{"compound": "Sc2AgAu2", "space_group": "P4/mbm", "method": "r2SCAN meta-GGA", "interband ε2 (0.5 eV)": 87, "interband ε2 (0.75 eV)": 42, "interband ε2 (1 eV)": 23, "interband ε2 (1.25 eV)": 21, "interband ε2 (1.5 eV)": 18, "interband ε2 (2 eV)": 11}
{"compound": "rhombohedral NaHoS2(0001) covered by tetragonal ScPO4(100)", "method": "r²SCAN+rVV10 with HSE06 band edges", "remark": "4f levels left out", "valence offset (film less substrate) [eV]": -4.82, "conduction offset (film less substrate) [eV]": -1.22}
{"compound": "P63/mmc Ti(0001) on R-3m Ba3V2O8(0001)", "method": "r²SCAN+rVV10", "shortest distance across [Å]": 1.98, "interface dipole [eV]": 4.16}
{"compound": "EuFe2As2 (europium iron arsenide)", "space_group": "I4/mmm", "method": "r2SCAN meta-GGA", "mean Bader basin volume (Eu) [Å³]": 20.3, "mean Bader basin volume (Fe) [Å³]": 12.9, "mean Bader basin volume (As) [Å³]": 24.6}
{"compound": "Cr3V", "space_group": "P4/mmm", "method": "r2SCAN meta-GGA", "magnetisation [T]": 0.12, "spin polarisation at Fermi level [%]": -58}
{"compound": "Co12Mn5Y2", "space_group": "R-3m", "method": "r²SCAN, from the optical spectrum", "plasma energy of the free electrons [eV]": 2.95}
{"compound": "SrGeF6 (strontium hexafluorogermanate)", "space_group": "Fm-3m", "method": "DFT (PBEsol)", "volume [Å³/atom]": 18.6}
{"compound": "Ba2RhIrSn4", "space_group": "Amm2", "system": "193Ir Mössbauer spectrum", "method": "r2SCAN meta-GGA", "isomer shift against Ir metal (Ir) [mm/s]": -0.26}
{"compound": "AuBa2Sb", "space_group": "P4/mmm", "method": "HSE06 hybrid DFT", "theoretical band gap [eV]": 0.00}
{"compound": "Sc3ON2", "space_group": "Immm", "method": "r2SCAN meta-GGA", "formation energy [eV/atom]": -2.60}
{"compound": "P6PdSr", "space_group": "C2/m", "method": "r2SCAN meta-GGA", "bulk over shear modulus": 1.82, "longitudinal sound speed [km/s]": 4.71, "transverse sound speed [km/s]": 2.65, "mean sound speed [km/s]": 2.95, "Debye temperature [K]": 315, "minimum lattice thermal conductivity [W/(m K)]": 0.72}
{"compound": "2H-barium nickelate", "system": "biaxially strained by +1.5% in the (10-10) plane, cell otherwise fixed", "method": "r2SCAN meta-GGA", "remark": "without LO-TO splitting", "highest zone-center phonon frequency [cm-1]": 635}
{"compound": "HfMn2Ti6", "space_group": "C2/m", "method": "r2SCAN meta-GGA", "remark": "metallic, and in good metals electrons carry most of the heat", "bulk over shear modulus": 2.17, "longitudinal sound speed [km/s]": 5.72, "transverse sound speed [km/s]": 3.05, "mean sound speed [km/s]": 3.41, "Debye temperature [K]": 403, "minimum lattice thermal conductivity [W/(m K)]": 1.0}
{"compound": "Pd7Zr3", "space_group": "C2/m", "method": "r2SCAN meta-GGA", "volume [Å³/atom]": 16.6}
{"compound": "C16H12ClFO3S", "space_group": "P-1", "method": "r²SCAN+rVV10", "field gradient Vzz (S) [×10²¹ V/m²]": 1.22, "field gradient's asymmetry (S)": 0.28, "quadrupole coupling size (S) [MHz]": 2.05, "highest NQR line (S) [MHz]": 1.04, "field gradient Vzz (Cl) [×10²¹ V/m²]": 34.9, "field gradient's asymmetry (Cl)": 0.09}
{"compound": "Ca3LaSb3", "space_group": "P213", "method": "r²SCAN+rVV10", "energy above hull [meV/atom]": 0.0, "cohesive energy [eV/atom]": 4.08, "density [g/cm³]": 4.79, "formation energy with spin-orbit coupling [eV/atom]": -1.325}
{"compound": "GeTe4Zr", "space_group": "Cmc21", "method": "r²SCAN and r²SCAN+rVV10", "static dielectric constant": 16.7}
{"compound": "cadmium germanium phosphide chalcopyrite", "system": "vacancy on the germanium sublattice (V_Ge)", "method": "r²SCAN with HSE06 band edges", "remark": "further charges may be stable", "unpaired electrons (charge +2)": 0.00, "unpaired electrons (charge 0)": 0.00, "unpaired electrons (charge -1)": 1, "unpaired electrons (charge -2)": 0.00}
{"compound": "As in place of Ge or Si at the interface of PtSi(110) on Si0.5Ge0.5(111)", "system": "1.25×10¹⁴ per cm²", "method": "r2SCAN meta-GGA", "remark": "a nearly equal site gives another shift; the Fermi level reaches a band edge; a lone dopant may differ; an idealized interface; this method failed its lab check", "shift of the electron barrier (doped less clean) [eV]": -0.01}
{"compound": "MgO9Ra3Ta2", "space_group": "P-3m1", "method": "r2SCAN meta-GGA", "electron density of states mass [m_e]": 1.0, "effective density of conduction states at 300 K [per cm³]": 2.5e+19, "distance to the next conduction band [eV]": 0.12, "hole mass [m_e]": 2.6, "hole density of states mass [m_e]": 11, "effective density of valence states at 300 K [per cm³]": 8.9e+20}
{"compound": "BCoTa", "space_group": "Pmmn", "method": "r2SCAN meta-GGA", "remark": "metallic, and in good metals electrons carry most of the heat", "bulk over shear modulus": 1.56, "longitudinal sound speed [km/s]": 6.41, "transverse sound speed [km/s]": 3.77, "mean sound speed [km/s]": 4.18, "Debye temperature [K]": 562, "minimum lattice thermal conductivity [W/(m K)]": 1.6}
{"compound": "TiC", "space_group": "P63/mmc", "system": "at 4 GPa", "method": "DFT (PBEsol)", "theoretical band gap [eV]": 0.00}
{"compound": "Cd5HgTe8Zn2", "space_group": "P3m1", "method": "r2SCAN meta-GGA", "formation energy [eV/atom]": -0.50}
{"compound": "Al2SiTe", "space_group": "I-42d", "method": "r²SCAN's bands fitted to HSE06's (with spin-orbit coupling)", "band gap of the bands used, in HSE06 with spin-orbit coupling [eV]": 1.47}